First-principles data

Sr3Al2Si2 in Immm, Sn substituting for Si, 25% Sn by OFR2 => density of states within about 0.4 eV of the Fermi level 0.332 states/eV per atom
ZnInNS in R3m, #160 by r2SCAN+rVV10 => shear modulus 42 GPa, Young's modulus 111 GPa
a-Hf0.59Si0.23Y0.18O1.91 by r2SCAN+rVV10 (remark: a learned potential made the glass; this method failed its lab check; its conductivities tend to be low) => Allen-Feldman thermal conductivity (600 K) 0.855 W/(m K)
pyrope (Mg3Al2Si3O12), V_Si by r2SCAN with HSE06 band edges (remark: further charges may be stable) => transition level above valence band (-3/-4) 4.20 eV, transition level below conduction band (-3/-4) 2.85 eV
indium gallium zinc oxide in Cmcm, #63, neutral V_Zn, Zn-rich growth conditions by r2SCAN meta-GGA => unrelaxed formation energy 6.59 eV
cubic gallium arsenide, F_As, Δμ at the growth limit of lowest defect ΔH_f by r2SCAN with HSE06 band edges => formation energy with Fermi level at valence band top (charge +2) 1.30 eV, formation energy with Fermi level at valence band top (charge +1) 1.88 eV, formation energy with Fermi level at valence band top (charge 0) 2.17 eV, formation energy with Fermi level at valence band top (charge -1) 3.56 eV, formation energy with Fermi level at valence band top (charge -2) 4.72 eV, formation energy with Fermi level at valence band top (charge -3) 6.77 eV
Sr2Ni4GeSb3 in P-4m2, #115 by r2SCAN meta-GGA => states at Fermi level with spin-orbit coupling 0.55 per eV per atom
tetragonal Rh2CoSb by r2SCAN meta-GGA => unscreened plasma energy of free electrons 5.26 eV, least unscreened plasma energy over polarisations 4.37 eV, lowest plasmon 22.27 eV, sunlight absorbed by an opaque piece 43 %, daylight through a 10 nm film 17 %, width of hyperbolic range 0.00 eV
InSbS in C2/m, #12, (40-1) surface plane, top layer Sb, then In by r2SCAN+rVV10 => outer atoms move out from slab middle (Sb) -0.02 Å
ScZnGaAl in Pmmm, #47 by r2SCAN meta-GGA => unscreened plasma energy of free electrons 5.73 eV, least unscreened plasma energy over polarisations 5.60 eV, lowest plasmon 14.69 eV, sunlight absorbed by an opaque piece 39 %, daylight through a 10 nm film 13 %, width of hyperbolic range 0.00 eV
Zr2N2Se in P63/mmc, at 600 K by r2SCAN meta-GGA => lattice thermal conductivity 8.7 W/(m K), isotopically pure lattice thermal conductivity 9.1 W/(m K), lattice thermal conductivity in 100 nm grains 6.7 W/(m K), lattice thermal diffusivity 3.4 mm²/s, isochoric heat capacity 2.54 MJ/(m³ K), heat capacity weighted anharmonic linewidth percent of frequency 2.1
cadmium tin phosphide chalcopyrite, sheared by +1.8% between the [110] and [001] axes by r2SCAN meta-GGA => mean electron effective mass 0.07 electron masses [expt.: unstrained CdSnP2 (I-42d): electron mass = 0.035 m_e (density-of-states)]
gallium selenide, As_Se in a sheet, substituted fraction x = 1/18 by PBE0@PBE (remark: doubtful: a single step from semilocal orbitals may not be sound here) => net spin moment of the cell 1 μB, largest spin moment on one atom 0.179 μB
OsSbSe in P2_1/c, #14, F_Se, Δμ at the growth limit of lowest defect ΔH_f by r2SCAN with HSE06 band edges => formation energy with Fermi level in mid gap 3.20 eV
La2NiRu in P2_1/m, #11 by r2SCAN meta-GGA => states at the Fermi level 0.38 per eV per atom
anti-Ruddlesden–Popper Ca4As2O, under biaxial strain of -1.5% in the (100) plane by DD-r2SCANH => calculated band gap 2.11 eV
rocksalt magnesium oxide, (B_Mg–H_i) defect complex by PBE0 => binding energy (positive if they attract) (B_Mg(+1) + H_i(+1) → B_Mg–H_i(+2)) 1.16 eV, binding energy (positive if they attract) (B_Mg(+1) + H_i(-1) → B_Mg–H_i(0)) 4.22 eV
TiMo5Ir2 in P-4m2 by DFT (PBEsol) => elastic constant C33 518.1 GPa, elastic constant C44 87.62 GPa, Poisson's ratio (Hill average) 0.317, longitudinal speed of sound in a polycrystal 5.946 km/s, transverse speed of sound in a polycrystal 3.076 km/s, elastic Debye temperature 415.2 K
Cs2SbOF5 in I4mm, #107, K_Cs, substituted fraction x = 1/8 by r2SCAN meta-GGA => substitution energy 0.28 eV
MgTi2Zr in P4mm by DFT (PBEsol) => lowest optical phonon at the zone centre (negative if imaginary) 120.6 cm⁻¹, resistivity from phonons at 300 K (in the basal plane) 54.93 μΩ cm, resistivity from phonons at 300 K (along c) 68.15 μΩ cm, electron-phonon coupling constant λ 0.491, electrons' mean free path at 300 K 3.845 nm
Cs2Cu(SeO4)2·4H2O in P2_1/c, #14 by r2SCAN shifted to the HSE06 gap => refractive index at long wavelengths 1.54, electronic permittivity 2.38, refractive index at 589 nm 1.55, birefringence at long wavelengths 0.021, birefringence at 589 nm 0.022, Abbe number 73
Fe3NiPt6 in P2_1/m, #11 by r2SCAN meta-GGA => site moments (Ni) 0.96 μB
P-3m1 HfS2(0001) on Fm-3m Li2Se(111) by r2SCAN+rVV10 => work of separation 0.282 J/m², shortest distance across 2.83 Å, interface dipole 0.594 eV
Sr2LaMoO6 in P2_1/c, #14 by r2SCAN+U shifted to the HSE06 gap => refractive index at long wavelengths 2.15, electronic permittivity 4.61, refractive index at 589 nm 2.22, birefringence at long wavelengths 0.058, birefringence at 589 nm 0.076, onset of direct absorption at 1 per μm 2.02 eV